First-principles data

Within r²SCAN, tetragonal PtNi5 in P4/mmm is found to have an absorption of a small sphere in water (400 to 700 nm) of 13 μm²/μm³ and an absorption of a small sphere in water (700 to 1350 nm) of 3.0 μm²/μm³.
tetragonal Sn2IrRhCa in P4/nmm was studied in r²SCAN, where its absorption of a small sphere in water (400 to 700 nm) equals 25 μm²/μm³ and its absorption of a small sphere in water (700 to 1350 nm) equals 5.0 μm²/μm³.
rhombohedral InRh4Sc3 in R-3m was studied in r²SCAN, where its absorption of a small sphere in water (400 to 700 nm) equals 19 μm²/μm³ and its absorption of a small sphere in water (700 to 1350 nm) equals 5.8 μm²/μm³.
Within r²SCAN, rhombohedral Rh8Y3Sr in R3m is found to have an absorption of a small sphere in water (400 to 700 nm) of 15 μm²/μm³ and an absorption of a small sphere in water (700 to 1350 nm) of 2.8 μm²/μm³.
Within r²SCAN, cubic CuFeZr2 in Fm-3m is found to have an absorption of a small sphere in water (400 to 700 nm) of 15 μm²/μm³ and an absorption of a small sphere in water (700 to 1350 nm) of 6.4 μm²/μm³.
orthorhombic AuRhNiZr in Pmmm was studied in r²SCAN, where its absorption of a small sphere in water (400 to 700 nm) equals 7.1 μm²/μm³ and its absorption of a small sphere in water (700 to 1350 nm) equals 1.7 μm²/μm³.
Fe2RuSi in F-43m was studied in r²SCAN, where its absorption of a small sphere in water (400 to 700 nm) equals 12 μm²/μm³ and its absorption of a small sphere in water (700 to 1350 nm) equals 4.3 μm²/μm³.
Within r²SCAN, orthorhombic TiLaN2 in Pmmn is found to have an absorption of a small sphere in water (400 to 700 nm) of 17 μm²/μm³ and an absorption of a small sphere in water (700 to 1350 nm) of 12 μm²/μm³.